Calculated properties

At the MS0 level, CsI (cesium iodide) (Fm3̄m) shows an energy relative to the CsCl-type phase of -16.72 meV/atom.